DFT results

## Ca3CoC4 (C2/m)
DFT-PBEsol results
volume of the conventional unit cell: 237.8 Å³
number of atoms in the cell: 16